Calculated properties

Pd$_{5}$AuIn$_{3}$ (P6$_{3}$/mcm) / r²SCAN / width of the energy range where the principal components of Re ε differ in sign 0.00 eV / average interband dielectric loss factor ε″ over the 800–2500 nm band 36
Pbcn Mo2C(010) on P-3m1 CaMg2Sb2(0001) / r²SCAN+rVV10 (remark: this method failed a lab check: work of separation) / interfacial work of separation 2.08 J m⁻²
MgCdSe$_{2}$ (Amm2) / SCAN / computed minimum direct energy gap 1.805 eV
Bi$_{2}$CuO$_{4}$ (I4cm) / r²SCAN / magnetization M 0.00 Bohr magnetons per atom
CaSc$_{2}$O$_{4}$ (Cmcm), Sc$_{\mathrm{Ca}}$ center, in the growth that favours it most / r²SCAN with HSE06 band edges (remark: further charges may be stable) / E$_{f}$(q = +1, E$_{F}$ = E$_{VBM}$) -3.86 eV / E$_{f}$(q = 0, E$_{F}$ = E$_{VBM}$) 0.60 eV
CsCaI$_{2}$Br (P4/mmm) / HSE / computed E$_{gap}$ 4.91 eV
SrScP (P4/nmm) / r²SCAN+rVV10 / intraband plasma frequency 1.38 eV / √⟨v_F²⟩ 2.29 ×10⁵ m/s / λ × ρ$_{0}$ 64.6 ×10⁻¹⁶ Ω m² / lowest plasma frequency ω$_{p}$ 0.66 eV / largest intraband plasma frequency 1.63 eV / ρ$_{0λ}$ along the best axis 47.6 ×10⁻¹⁶ Ω m²
OsOCl$_{4}$ (P2$_{1}$/c) / r²SCAN+rVV10 / distance to the convex hull 23 meV/atom / cohesive energy E$_{c}$ 3.49 eV per atom / mass density 4.10 g/cm^3 / energy of formation including the spin-orbit interaction -0.708 eV per atom
CaHf$_{4}$N$_{5}$ (I4/m) / r²SCAN / modulus of rigidity 176 GPa / modulus of elasticity in tension 426 GPa
Sc2S3 (Fddd), Sn on Sc's site / r²SCAN, against HSE06's band edges / position of the defect's donor level below E$_{CBM}$ 0.68 eV / acceptor transition level relative to the valence band maximum 1.43 eV / distance of the deepest charge transition level from the closer band edge 0.68 eV
TlCaBiCl$_{6}$ (P-31c) / r²SCAN+rVV10 / Bi–Cl nearest-neighbor distance 2.72 Å / Ca–Cl nearest-neighbor distance 2.73 Å / Tl–Cl nearest-neighbor distance 3.16 Å
Cs2KMnF6 (Fm-3m) / r²SCAN+rVV10 / bulk modulus B 43 GPa
U$_{8}$NbSb$_{8}$Te$_{7}$ (I4mm) / r²SCAN+rVV10 / mean atomic volume 28.7 A^3/atom
MnHCO$_{3}$ (P2$_{1}$/c) / r²SCAN+U+rVV10 / H–O nearest-neighbor distance 0.97 Å / C–O nearest-neighbor distance 1.25 Å / Mn–O nearest-neighbor distance 2.09 Å
In$_{2}$Ga$_{2}$As$_{3}$Sb (P3m1), -1% biaxial strain in the (0001) plane / r²SCAN / lowest optical-branch frequency at the BZ center (negative for an imaginary mode) 30.02 cm-1
ZrNbN (P4/nmm) / GGA-PBEsol / magnetization M 0.00 Bohr magnetons per atom
PuS2 (P4/nmm) / r²SCAN / occupation n_6d per Pu atom 2.1 / occupation n_5f per Pu atom 5.2 / E$_{F}$-referenced center of mass of the occupied Pu 5f partial DOS -1.32 eV / occupation n_3p per S atom 4.3 / E$_{F}$-referenced center of mass of the occupied S 3p partial DOS -3.48 eV
Cd3Te2Se (Cc), Cd vacancy, site 4a at 0.02 0.42 0.02 / HSE (remark: further charges may be stable) / ε(0/+2) − E$_{v}$ 0.28 eV / E$_{c}$ − ε(0/+2) 1.19 eV / ε(-1/0) − E$_{v}$ 0.57 eV / E$_{c}$ − ε(-1/0) 0.90 eV / ε(-2/-1) − E$_{v}$ 0.66 eV / E$_{c}$ − ε(-2/-1) 0.80 eV
amorphous Co65B35 / r²SCAN (remark: a learned potential made the glass; this method failed its lab check) / phonon contribution to the thermal conductivity at 300 K 0.90 W m⁻¹ K⁻¹
P6$_{3}$/mmc MoS$_{2}$(0001) covered by Im-3m V(111) / r²SCAN+rVV10 with HSE06 band edges (remark: this method failed a lab check: a barrier's change between two metals on one substrate) / n-type Schottky barrier height 0.883 eV / p-type Schottky barrier height 0.563 eV
Hf2TeS6 (C2/m) / r²SCAN+rVV10 and r²SCAN / Fröhlich coupling constant α for electrons 1.85 / polaron binding energy E$_{pol}$ (electron) 54 meV / conduction-band polaron mass 0.97 m_0 / hole Fröhlich coupling constant 2.31 / polaronic binding energy of a hole 66 meV / polaron-renormalised hole mass 1.7 m_0
ScNbO4 (Cmc21) / r²SCAN / lowest optical-branch frequency at the BZ center (negative for an imaginary mode) 56.62 cm-1 / ⟨ε$_{∞}$⟩ 4.779 / directionally averaged long-wavelength refractive index 2.186
Na$_{5}$CuO$_{2}$Te (P4/mmm) / PET-MAD-S 1.6 (machine-learned potential) (remark: without LO-TO splitting) / highest optical phonon frequency at Γ 633 cm-1
amorphous GaO (atomic ratio Ga:O = 40:60), S$_{\mathrm{O}}$ center / HSE (remark: this method missed its lab check; a learned potential made the glass) / standard deviation of the site distribution of vertical levels for the +1 to 0 transition, referenced to the valence band top 0.70 eV / standard deviation of the site distribution of vertical levels for the 0 to +1 transition, referenced to the valence band top 0.32 eV
AgF$_{2}$ (Pbcn), at 300 K / r²SCAN+rVV10 / a-axis lattice thermal conductivity 1.3 W m⁻¹ K⁻¹ / lattice thermal conductivity κ$_{l}$ in the b direction 1.2 W m⁻¹ K⁻¹ / c-axis lattice thermal conductivity 2.3 W m⁻¹ K⁻¹
Sr$_{2}$TiNbO$_{6}$ (I4/m), +1% uniaxial strain along [110] / HSEsol / D(E) averaged from about 0.2 eV below to about 0.2 eV above E$_{F}$ 0.189 states/eV per atom
Sr3Zn4Ge4 (Immm) / r²SCAN+rVV10 / modulus of rigidity 44 GPa / modulus of elasticity in tension 106 GPa
Hf$_{2}$Ti$_{3}$Ge$_{4}$ (P2$_{1}$/c), (010) surface, 10.3 Å film / optB88-vdW / E$_{vac}$ − E$_{F}$ 3.66 eV
CsLuMnS$_{3}$ (Cmcm) / r²SCAN+rVV10 / separation of the two highest valence bands in the VBM spin channel 0.00 eV
Sm(SeO$_{3}$)Cl (Pnma), N$_{\mathrm{O}}$ center, site 8d at 0.14 0.58 0.07 / r²SCAN with HSE06 band edges / FWHM at 300 K of the luminescence from electron capture by a centre of charge 0 0.64 eV
Sn$_{2}$CdS$_{3}$ (I4/mmm) / r²SCAN+rVV10 / mean atomic volume 23.2 A^3/atom
SrCu3As2 (C2/m) / r²SCAN / phonon-limited resistivity at 300 K along the most conductive direction (r2SCAN) 25.77 μΩ-cm